Calculated properties

[PBE0] monoclinic hafnium oxide, complex formed by N at the O position and the Cu interstitial (N_O–Cu_i): transition level above valence band (+4/+2) = 1.51 eV, transition level above valence band (+2/+1) = 1.98 eV, transition level above valence band (+1/0) = 2.59 eV
[HSE06] alpha-alumina, complex formed by Ge at the Al position and Hf at the Al position (Ge_Al–Hf_Al): transition level above valence band (+2/0) = 4.70 eV, transition level below conduction band (+2/0) = 3.40 eV, transition level above valence band (0/-1) = 6.76 eV, transition level below conduction band (0/-1) = 1.35 eV, transition level above valence band (-1/-2) = 6.92 eV, transition level below conduction band (-1/-2) = 1.19 eV
[HSE06] 4H-silicon carbide, complex formed by As at the Si position and vanadium at the Si position: transition level above valence band (+2/+1) = 0.57 eV, transition level below conduction band (+2/+1) = 2.57 eV, transition level above valence band (+1/0) = 1.53 eV, transition level below conduction band (+1/0) = 1.61 eV
[r2SCAN with HSE06 band edges] RbTmP4O12 in P21/c, Tm vacancy (remark: further charges may be stable; 4f levels left out): transition level above valence band (-2/-3) = 3.87 eV, transition level below conduction band (-2/-3) = 3.70 eV
[DD-RSH-CAM] Sr4Zr3TiO12 in No. 2, N at the O position (N_O), Wyckoff position 2i (0.24, 0.73, 0.53): transition level above valence band (+3/+2) = 2.71 eV, transition level below conduction band (+3/+2) = 2.83 eV
[HSE06] tungstenite (tungsten disulfide) in No. 194, sulfur divacancy (V_S–V_S): transition level above valence band (0/-1) = 0.99 eV, transition level below conduction band (0/-1) = 0.52 eV
[r2SCAN with HSE06 band edges] Mg2ZnO3 in No. 36, N at the O position (N_O), crystallographic site 4a located at 0, 0.33, 0.89: transition level above valence band (0/-1) = 2.58 eV, transition level below conduction band (0/-1) = 1.71 eV
[r2SCAN with HSE06 band edges] Nb2NiRuSn2 in No. 122, Sb at the Sn position (Sb_Sn) (remark: further charges may be stable): transition level above valence band (+1/0) = 0.56 eV, transition level below conduction band (+1/0) = 0.01 eV
[HSE06] inverse spinel MgGa2O4 in Imma, O vacancy, site 8i at 0.24 0.25 0.0 (remark: further charges may be stable): transition level above valence band (+2/0) = 3.01 eV, transition level below conduction band (+2/0) = 1.54 eV
[DD-RSH-CAM] Ag2HgSnS4 in I-42m, S vacancy (remark: further charges may be stable): transition level above valence band (+2/0) = 0.54 eV, transition level below conduction band (+2/0) = 0.67 eV
[DD-RSH-CAM] orthorhombic cesium sulfate, Cl at the O position (Cl_O), on the 4c site with fractional coordinates (0.44, 0.25, 0.59): transition level above valence band (+1/0) = 5.40 eV, transition level below conduction band (+1/0) = 4.51 eV, transition level above valence band (0/-1) = 5.60 eV, transition level below conduction band (0/-1) = 4.31 eV
[HSE06] columbite-type MgV2O6 in Pbcn, interstitial H: transition level above valence band (+1/0) = 2.31 eV, transition level below conduction band (+1/0) = 1.26 eV
[r2SCAN with HSE06 band edges] CaIr2P2 in P3221, Ge on P's site: transition level above valence band (0/-1) = 0.01 eV, transition level below conduction band (0/-1) = 0.72 eV
[r2SCAN with HSE06 band edges] chalcopyrite silver aluminum sulfide, Mg at the Al position (Mg_Al): transition level above valence band (0/-1) = 0.30 eV, transition level below conduction band (0/-1) = 2.86 eV
[r2SCAN+rVV10 with HSE06 band edges] Zn2Sn2As3P in C2, O on As's site, site 4c at 0.25 0.74 0.78 (remark: further charges may be stable): transition level above valence band (+1/-1) = 0.44 eV, transition level below conduction band (+1/-1) = 0.53 eV
[HSE06] barium zirconate (BaZrO3) in No. 167, Nb at the Zr position (Nb_Zr): transition level above valence band (+1/0) = 3.90 eV, transition level below conduction band (+1/0) = 0.80 eV, transition level above valence band (0/-1) = 4.34 eV, transition level below conduction band (0/-1) = 0.36 eV, transition level above valence band (-1/-2) = 4.68 eV, transition level below conduction band (-1/-2) = 0.02 eV
[r2SCAN+rVV10 with HSE06 band edges] Te2Se in No. 186, Br at the Se position (Br_Se): transition level above valence band (+1/0) = 0.80 eV, transition level below conduction band (+1/0) = 0.00 eV
[HSE06] Li4UO5 in I4/m, C on O's site, site 2b at 0 0 0.5: transition level above valence band (+4/+3) = 1.54 eV, transition level below conduction band (+4/+3) = 2.49 eV, transition level above valence band (0/-1) = 2.90 eV, transition level below conduction band (0/-1) = 1.13 eV, transition level above valence band (-1/-2) = 3.11 eV, transition level below conduction band (-1/-2) = 0.92 eV
[DD-RSH-CAM] SrP2 in No. 14, Ge at the P position (Ge_P), crystallographic site 4e, x/a = 0.43, y/b = 0.6, z/c = 0.28: transition level above valence band (+1/0) = 0.26 eV, transition level below conduction band (+1/0) = 1.26 eV, transition level above valence band (0/-1) = 0.75 eV, transition level below conduction band (0/-1) = 0.77 eV
[r2SCAN with HSE06 band edges] PtIn6Ge2O9 in No. 225, Pt-on-In antisite (Pt_In): transition level above valence band (-2/-3) = 1.98 eV, transition level below conduction band (-2/-3) = 0.56 eV
[HSE06] spinel tin nitride in No. 227, Fe at the Sn position (Fe_Sn), Wyckoff 16d, x = 0.5, y = 0.5, z = 0.5 (remark: further charges may be stable): transition level above valence band (+1/0) = 0.47 eV, transition level below conduction band (+1/0) = 1.17 eV, transition level above valence band (0/-1) = 1.01 eV, transition level below conduction band (0/-1) = 0.62 eV
[HSE06] Ba3Nb2O2(PO4)4 in No. 2, H interstitial (H_i): transition level above valence band (+1/0) = 3.40 eV, transition level below conduction band (+1/0) = 1.50 eV
[HSE06] RbNa2TmF6 in No. 146, F self-interstitial (F_i) (remark: 4f levels left out): transition level above valence band (+1/0) = 0.26 eV, transition level below conduction band (+1/0) = 8.26 eV, transition level above valence band (0/-1) = 2.24 eV, transition level below conduction band (0/-1) = 6.29 eV
[r2SCAN+rVV10 with HSE06 band edges] HgZnSe2 in No. 122, N at the Se position (N_Se): transition level above valence band (0/-1) = 0.02 eV, transition level below conduction band (0/-1) = 0.98 eV
[r2SCAN with HSE06 band edges] CdPtGeO5 in C2/c, F on O's site, site 4e at 0 0.09 0.25: transition level above valence band (+1/0) = 1.75 eV, transition level below conduction band (+1/0) = 0.61 eV, transition level above valence band (0/-1) = 1.83 eV, transition level below conduction band (0/-1) = 0.53 eV
[r2SCAN+rVV10 with HSE06 band edges] AsSe2 in C2, As vacancy, site 4c at 0.18 0.91 0.06 (remark: From another starting structure this defect rearranged the whole cell, so a lower form exists, its energies are upper limits, and its levels may be wrong): transition level above valence band (+1/-1) = 0.69 eV, transition level below conduction band (+1/-1) = 1.08 eV
[r2SCAN with HSE06 band edges] CuBSeS in No. 9, Mn at the Cu position (Mn_Cu): transition level above valence band (+1/0) = 1.72 eV, transition level below conduction band (+1/0) = 0.66 eV
[r2SCAN+rVV10 with HSE06 band edges] Ca2Sb2S5 in No. 14, Li at the Ca position (Li_Ca), crystallographic site 4e, x/a = 0.11, y/b = 0.22, z/c = 0.31: transition level above valence band (0/-1) = 0.03 eV, transition level below conduction band (0/-1) = 2.12 eV
[HSE06] zincblende cadmium telluride, As at the Te position (As_Te) (remark: the host may rearrange around As_Te(+1)): transition level above valence band (+1/-1) = 0.19 eV, transition level below conduction band (+1/-1) = 1.32 eV
[DD-RSH-CAM] CdInPS in R3m, Li on Cd's site (remark: further charges may be stable): transition level above valence band (0/-1) = 0.29 eV, transition level below conduction band (0/-1) = 1.50 eV
[r2SCAN+rVV10 with HSE06 band edges] CuP10 in P-1, Se on P's site, site 2i at 0.25 0.91 0.55: transition level above valence band (+1/0) = 1.22 eV, transition level below conduction band (+1/0) = 0.45 eV, transition level above valence band (0/-1) = 1.46 eV, transition level below conduction band (0/-1) = 0.21 eV
[DD-RSH-CAM] calcium magnesium metasilicate diopside, N at the O position (N_O), 8f site at (0.15, 0.02, 0.0): transition level above valence band (+3/+2) = 1.46 eV, transition level below conduction band (+3/+2) = 7.78 eV, transition level above valence band (0/-1) = 3.78 eV, transition level below conduction band (0/-1) = 5.46 eV